DFT results

According to r2SCAN meta-GGA, Bi2MnGeS6 (space group No. 146) has an electron mass (in the ab plane) of 1.8 m_e and an electron mass (along c) of 1.2 m_e.
According to r2SCAN meta-GGA, K5IO6 (space group C2/m) has an electron mass (at 11° from the normal to the ab plane) of 0.48 m_e, an electron mass (at 11° from a) of 0.57 m_e and an electron mass (along b) of 0.58 m_e.